First-principles data

W2V6Nb (P-1) | r²SCAN | ρλ figure of merit along the worst transport axis: 16.6 ×10⁻¹⁶ Ω m²